Simulation summary

With r2SCAN+U, we obtain for RbNiO2 (space group Pna21, orthorhombic) a largest altermagnetic band splitting of 0.11 eV, a mean altermagnetic spin-splitting energy ⟨ΔE⟩ of 0.014 eV and a stabilization energy of the best altermagnetic state over the best non-altermagnetic state of 45.8 meV per magnetic atom.

Calculations on FeF3 (space group Imma) with r2SCAN+U yield a largest altermagnetic band splitting of 0.12 eV, a mean altermagnetic spin-splitting energy ⟨ΔE⟩ of 0.017 eV and a stabilization energy of the best altermagnetic state over the best non-altermagnetic state of 40.8 meV per magnetic atom.

With DFT (r2SCAN), we obtain for Mn(IO3)2 (space group P21, monoclinic) a largest altermagnetic band splitting of 0.13 eV, a mean altermagnetic spin-splitting energy ⟨ΔE⟩ of 0.033 eV and a stabilization energy of the best altermagnetic state over the best non-altermagnetic state of 1.6 meV per magnetic atom.

Calculations on MnGeCl4 (space group Fdd2, orthorhombic) with r2SCAN+U yield a largest altermagnetic band splitting of 0.35 eV, a mean altermagnetic spin-splitting energy ⟨ΔE⟩ of 0.042 eV and a stabilization energy of the best altermagnetic state over the best non-altermagnetic state of 3.0 meV per magnetic atom.

With DFT (r2SCAN), we obtain for AgF2 (space group I41/a, tetragonal) a largest altermagnetic band splitting of 0.15 eV, a mean altermagnetic spin-splitting energy ⟨ΔE⟩ of 0.037 eV and a stabilization energy of the best altermagnetic state over the best non-altermagnetic state of 3.0 meV per magnetic atom.

Calculations on ZnMnF4 (space group I41md, tetragonal) with r2SCAN+U+rVV10 yield a largest altermagnetic band splitting of 0.24 eV, a mean altermagnetic spin-splitting energy ⟨ΔE⟩ of 0.065 eV and a stabilization energy of the best altermagnetic state over the best non-altermagnetic state of 4.2 meV per magnetic atom.

With r2SCAN+U, we obtain for AgVF7 (space group Imma, orthorhombic) a largest altermagnetic band splitting of 0.19 eV, a mean altermagnetic spin-splitting energy ⟨ΔE⟩ of 0.031 eV and a stabilization energy of the best altermagnetic state over the best non-altermagnetic state of -0.4 meV per magnetic atom.

With r2SCAN+U, we obtain for CsFeF3 (space group I4/mcm, tetragonal) a largest altermagnetic band splitting of 0.05 eV, a mean altermagnetic spin-splitting energy ⟨ΔE⟩ of 0.013 eV and a stabilization energy of the best altermagnetic state over the best non-altermagnetic state of 7.3 meV per magnetic atom.

Calculations on MgMn4Te5 (space group Cmcm, orthorhombic) with r2SCAN+rVV10 yield a largest altermagnetic band splitting of 0.62 eV, a mean altermagnetic spin-splitting energy ⟨ΔE⟩ of 0.137 eV and a stabilization energy of the best altermagnetic state over the best non-altermagnetic state of 4.3 meV per magnetic atom.

With DFT (r2SCAN), we obtain for KCuMnO3 (space group C2/c, monoclinic) a largest altermagnetic band splitting of 0.67 eV, a mean altermagnetic spin-splitting energy ⟨ΔE⟩ of 0.169 eV and a stabilization energy of the best altermagnetic state over the best non-altermagnetic state of 40.2 meV per magnetic atom.

With r2SCAN+U, we obtain for Cr2SiO5 (space group C2/c, monoclinic) a largest altermagnetic band splitting of 0.25 eV, a mean altermagnetic spin-splitting energy ⟨ΔE⟩ of 0.059 eV and a stabilization energy of the best altermagnetic state over the best non-altermagnetic state of 3.9 meV per magnetic atom.

Calculations on TlFeBr3 (space group Imma) with r2SCAN+U+rVV10 yield a largest altermagnetic band splitting of 0.25 eV, a mean altermagnetic spin-splitting energy ⟨ΔE⟩ of 0.036 eV and a stabilization energy of the best altermagnetic state over the best non-altermagnetic state of 12.3 meV per magnetic atom.

With r2SCAN+U+rVV10, we obtain for TiBr2 (space group Fd-3m, cubic) a largest altermagnetic band splitting of 0.18 eV, a mean altermagnetic spin-splitting energy ⟨ΔE⟩ of 0.030 eV and a stabilization energy of the best altermagnetic state over the best non-altermagnetic state of 1.5 meV per magnetic atom.

Calculations on KCuF4 (space group I4/mcm, tetragonal) with DFT (r2SCAN) yield a largest altermagnetic band splitting of 0.04 eV and a stabilization energy of the best altermagnetic state over the best non-altermagnetic state of 8.5 meV per magnetic atom.

With r2SCAN+U, we obtain for CdFeVO5 (space group C2/c, monoclinic) a largest altermagnetic band splitting of 0.21 eV, a mean altermagnetic spin-splitting energy ⟨ΔE⟩ of 0.060 eV and a stabilization energy of the best altermagnetic state over the best non-altermagnetic state of 1.1 meV per magnetic atom.

With DFT (r2SCAN), we obtain for La2Co2O3Se2 (space group I4/mmm, tetragonal) a largest altermagnetic band splitting of 0.61 eV, a mean altermagnetic spin-splitting energy ⟨ΔE⟩ of 0.069 eV and a stabilization energy of the best altermagnetic state over the best non-altermagnetic state of 0.0 meV per magnetic atom.

With DFT (r2SCAN), we obtain for NaCu2H3S2O10 (space group C2/m, monoclinic) a largest altermagnetic band splitting of 0.17 eV, a mean altermagnetic spin-splitting energy ⟨ΔE⟩ of 0.033 eV and a stabilization energy of the best altermagnetic state over the best non-altermagnetic state of 0.2 meV per magnetic atom.

Calculations on Na2Mn2OS2 (space group I4/mmm, tetragonal) with DFT (r2SCAN) yield a largest altermagnetic band splitting of 1.35 eV, a mean altermagnetic spin-splitting energy ⟨ΔE⟩ of 0.582 eV and a stabilization energy of the best altermagnetic state over the best non-altermagnetic state of 0.3 meV per magnetic atom.

With r2SCAN+U, we obtain for MnMoF5 (space group C2/c, monoclinic) a largest altermagnetic band splitting of 0.44 eV, a mean altermagnetic spin-splitting energy ⟨ΔE⟩ of 0.082 eV and a stabilization energy of the best altermagnetic state over the best non-altermagnetic state of 2.3 meV per magnetic atom.

With r2SCAN+U, we obtain for FeCl2 (space group Cmc21) a largest altermagnetic band splitting of 0.08 eV, a mean altermagnetic spin-splitting energy ⟨ΔE⟩ of 0.019 eV and a stabilization energy of the best altermagnetic state over the best non-altermagnetic state of 0.1 meV per magnetic atom.

With r2SCAN+rVV10, we obtain for CsVF3 (space group P63/mmc, hexagonal) a largest altermagnetic band splitting of 0.01 eV, a mean altermagnetic spin-splitting energy ⟨ΔE⟩ of 0.001 eV and a stabilization energy of the best altermagnetic state over the best non-altermagnetic state of -0.1 meV per magnetic atom.

Calculations on MgFeOF3 (space group Cc, monoclinic) with r2SCAN+U yield a largest altermagnetic band splitting of 0.32 eV, a mean altermagnetic spin-splitting energy ⟨ΔE⟩ of 0.078 eV and a stabilization energy of the best altermagnetic state over the best non-altermagnetic state of 3.8 meV per magnetic atom.

With r2SCAN+rVV10, we obtain for Cs2BeCo2Te4 (space group P42/nnm) a largest altermagnetic band splitting of 0.59 eV, a mean altermagnetic spin-splitting energy ⟨ΔE⟩ of 0.093 eV and a stabilization energy of the best altermagnetic state over the best non-altermagnetic state of 0.3 meV per magnetic atom.

With r2SCAN+U, we obtain for Cu2V2O7 (space group Fdd2) a largest altermagnetic band splitting of 0.11 eV, a mean altermagnetic spin-splitting energy ⟨ΔE⟩ of 0.017 eV and a stabilization energy of the best altermagnetic state over the best non-altermagnetic state of 2.2 meV per magnetic atom.

Calculations on Ni2GaOF5 (space group I41md) with r2SCAN+U yield a largest altermagnetic band splitting of 0.48 eV, a mean altermagnetic spin-splitting energy ⟨ΔE⟩ of 0.130 eV and a stabilization energy of the best altermagnetic state over the best non-altermagnetic state of 1.8 meV per magnetic atom.

Calculations on orthorhombic YMnO3 (space group Pnma) with DFT (r2SCAN) yield a largest altermagnetic band splitting of 0.07 eV, a mean altermagnetic spin-splitting energy ⟨ΔE⟩ of 0.011 eV and a stabilization energy of the best altermagnetic state over the best non-altermagnetic state of 2.5 meV per magnetic atom.

With r2SCAN+U, we obtain for orthorhombic NdFeO3 a largest altermagnetic band splitting of 0.07 eV, a mean altermagnetic spin-splitting energy ⟨ΔE⟩ of 0.010 eV and a stabilization energy of the best altermagnetic state over the best non-altermagnetic state of 32.1 meV per magnetic atom.

Calculations on Rb2BeCo2Se4 (space group P42/nnm, tetragonal) with DFT (r2SCAN) yield a largest altermagnetic band splitting of 0.47 eV, a mean altermagnetic spin-splitting energy ⟨ΔE⟩ of 0.079 eV and a stabilization energy of the best altermagnetic state over the best non-altermagnetic state of 0.3 meV per magnetic atom.

Calculations on LiMn2ScO4 (space group Cmmm, orthorhombic) with r2SCAN+U yield a largest altermagnetic band splitting of 0.23 eV, a mean altermagnetic spin-splitting energy ⟨ΔE⟩ of 0.053 eV and a stabilization energy of the best altermagnetic state over the best non-altermagnetic state of 3.3 meV per magnetic atom.

With r2SCAN+U, we obtain for NaCoF4 (space group P21/c, monoclinic) a largest altermagnetic band splitting of 0.09 eV, a mean altermagnetic spin-splitting energy ⟨ΔE⟩ of 0.015 eV and a stabilization energy of the best altermagnetic state over the best non-altermagnetic state of -0.1 meV per magnetic atom.

With r2SCAN+U, we obtain for MnCl2 (space group Pnnm, orthorhombic) a largest altermagnetic band splitting of 0.38 eV, a mean altermagnetic spin-splitting energy ⟨ΔE⟩ of 0.090 eV and a stabilization energy of the best altermagnetic state over the best non-altermagnetic state of 13.4 meV per magnetic atom.

Calculations on CoPd2F6 (space group P42/mnm, tetragonal) with r2SCAN+U yield a largest altermagnetic band splitting of 0.20 eV, a mean altermagnetic spin-splitting energy ⟨ΔE⟩ of 0.036 eV and a stabilization energy of the best altermagnetic state over the best non-altermagnetic state of 10.6 meV per magnetic atom.